{"formula": "trigonal HfTa2Co9(0001)", "sg": "P-3m1", "xc": "r2SCAN meta-GGA", "surface energy [J/m2]": 2.4}
{"formula": "cubic Sr2HfPtO6", "sg": "Fm-3m", "case": "at p = 5 GPa", "xc": "HSE06+BSE", "reflectance at 589 nm [%]": 15.15, "refractive index at 589 nm": 2.275}